Computed values

Zn₃AlSe₄ in P4̄3m
functional: r2SCAN
reflectance contrast between polarisations at 633 nm: 0 points
mean interband contribution to Im ε between 800 and 2500 nm: 1.8
average 700–1350 nm optical absorption per particle volume for a small spherical nanoparticle in water: 26.7 μm² per μm³
average 400–700 nm optical absorption per particle volume for a small spherical nanoparticle in water: 3.0 μm² per μm³